- Cu3In2GaSe6 (space group C2), Ga vacancy defect: r²SCAN with HSE06 band edges no. of unpaired electrons for defect charge -2 1, no. of unpaired electrons for defect charge -3 0.00
- KNaNdTaO5 (space group P4/nmm): r²SCAN shifted to the HSE06 gap (remark: 4f levels left out) lowest photon energy with direct absorption coefficient α_dir ≥ 1 μm⁻¹ 5.95 eV, calculated optical absorption onset relative to Eg 0.97 eV, lowest photon energy with direct absorption coefficient α_dir ≥ 10 μm⁻¹ 6.51 eV, optical absorption coefficient for vertical transitions at a wavelength of 589 nm 0.00 per μm, ideal solar cell efficiency η (thickness L = 0.5 μm, direct absorption) 0.0 %
- Nb2SnC MAX phase (0001) surface: r²SCAN surface formation energy 1.65 J/m²
- C18H36B20Cu2 (space group P-1): r²SCAN+rVV10 average Bader volume of Cu 15.6 Å^3, average Bader volume of B 5.9 Å^3, average Bader volume of C 10.6 Å^3, average Bader volume of H 9.2 Å^3
- Li4CoO4 (space group P-1): r²SCAN+U convex hull distance ΔE_hull 54 meV/atom, crystallographic density Dx 2.85 g/cm3
- MoS2(0001) (R3m) grown on ScVO4(101) (I41/amd): r²SCAN+rVV10 with HSE06 band edges valence-band offset (MoS2 minus ScVO4) 1.58 eV, conduction-band offset (MoS2 minus ScVO4) -1.15 eV
- MgCd2Se3 (space group Imm2): r²SCAN+rVV10 electron band mass 0.16 m₀
- In3Ga4AsSb6 (space group P1), neutral Ga-on-In antisite (site 3 of 3), simulation box of 28 atoms: HSE06 calculated largest Eg near the Fermi energy 0.302 eV, calculated ε(lowest unoccupied) − ε(highest occupied) 0.302 eV
- Sr2CoScAsO3 (001) surface (space group P4/nmm), top layer O, then Sr: r²SCAN surface formation energy 0.91 J/m²
- Al(100) (Fm-3m) on TiB2(10-12) (P6/mmm), fit 3: r²SCAN+rVV10 work of separation W_sep 3.02 J/m², smallest cross-interface atomic separation 2.21 angstrom, work function of Al minus that of TiB2 0.968 eV
- PdIn3 (space group Pnma): r²SCAN small-sphere absorption in water over the 400–700 nm range 10 μm²/μm³, small-sphere absorption in water over the 700–1350 nm range 2.7 μm²/μm³
- K4OBrI (space group I4mm): HSE06 crystallographic density Dx 2.667 g/cm3, average nearest-neighbor distance 2.851 angstrom, a-axis lattice constant 5.244 angstrom, lattice parameter c 17.17 angstrom, mean distance between the K site and its first-shell neighbors 2.603 angstrom
- Sr2LaPt4Sn3 (space group P-4m2): r²SCAN calculated E_gap 0.00 eV
- half-Heusler GdPdBi: PBE isotropic shear modulus 34.9 GPa, isotropic modulus of elasticity E 90.5 GPa, polycrystalline Poisson's ratio ν 0.298, elastic stiffness c11 121 GPa, elastic stiffness c12 51.7 GPa, elastic stiffness c13 51.7 GPa; vs expt.: Young's modulus 102 GPa (half-Heusler, polycrystal, PEM)
- ZrTiPt (space group I4mm): PBEsol volume per atom 17.5 Å³ per atom
- PaTe2Br2 (space group C2/m): HSE06 largest sphere-integrated Pa moment magnitude 0.92 Bohr magnetons
- NbWCu2Al4 (space group C222), C222 configuration: PET-OMAD-S (machine-learned potential) bulk elastic modulus 140 GPa
- MoFe3Au3ZnSn (space group Immm): r²SCAN (remark: the magnetic order is undecided) net magnetization 0.86 Bohr magnetons per atom
- AuInO2 (space group P63/mmc): HSE06 calculated E_gap 1.06 eV
- Ni2CrV3(PO4)6 (space group P1): HSE06 calculated E_gap 1.49 eV
- MgHg4Te5 (space group I-4m2), (001) surface, ending in half a plane of Hg over Te, Hg, Te and Mg, from the bulk band edges: r²SCAN+rVV10 surface electron affinity χ 4.88 eV
- Ba3Y2MoO9 (space group P-3m1): PBEsol harmonic average of the effective mass of holes over crystal directions 1.177 m₀
- Y2Ir2Zn (space group Immm): PBEsol (remark: without LO-TO splitting) maximum zone-center phonon frequency (no LO-TO splitting) 228 cm-1
- Cu2AlBSe4 (space group I-4): r²SCAN convex hull distance ΔE_hull 35 meV/atom, E_coh 3.92 eV per atom, crystallographic density Dx 5.20 g/cm3
- Pt3Ge(112) (I4/mcm) on NiSi2(110) (Fm-3m): r²SCAN+rVV10 work of separation W_sep 3.41 J/m², smallest cross-interface atomic separation 2.29 angstrom, work function of Pt3Ge minus that of NiSi2 0.623 eV
- La2Ni2Zn (011) surface (space group Immm), top layer La, then Ni: r²SCAN E_vac − EF 2.45 eV
- CoMn(PO4)2 (space group P21/m): r²SCAN+U upper limit of the phonon spectrum 1204 cm-1, highest longitudinal-optic mode frequency at the Brillouin zone centre 1196 cm-1, mean vibrational frequency 490 cm-1, first-moment Debye temperature 940 K, maximum phonon gap 189 cm-1, zero-point energy (ZPE) 91.2 meV/atom
- WO3 (space group P21/c), O-site F, atomic position 4e: 0.04, 0.54, 0.28: r²SCAN with HSE06 band edges (remark: further charges may be stable) charge-state transition level (+/0) under the CBM 0.02 eV
- CaMnRhP2 (space group I-4m2), uniaxial [100] strain of -0.5%: r²SCAN DOS near EF (about ±0.2 eV) 0.372 states/eV per atom, strain energy Es 0.295 meV/atom, uniaxial stress (tension positive) -1.196 GPa
- Ti3SiO (space group Cmcm): r²SCAN calculated E_gap 0.00 eV
- ordered Sn0.75Ge0.25O2 (space group Immm), O-site N, 4h site at (0, 0.2, 0.5): r²SCAN with HSE06 band edges no. of unpaired electrons for defect charge +3 0.00, no. of unpaired electrons for defect charge +2 1, no. of unpaired electrons for defect charge +1 0.00, no. of unpaired electrons for defect charge 0 1, no. of unpaired electrons for defect charge -1 0.00
- Te2O2SeS (space group Pm), under biaxial strain of -1% in the (001) plane: rev-vdW-DF2 (remark: doubtful: it relaxed to a cell whose proportions differ from the given one's by over 8%) calculated direct band gap 1.420 eV